{"formula": "Y2Ni2Zn", "sg": "Immm, orthorhombic", "xc": "DFT (r2SCAN)", "states at the Fermi level [per eV per atom]": 0.59}